compound	space group	theory	net magnetic moment [μB per formula unit]
NiCuO2	R-3m	r2SCAN	1.0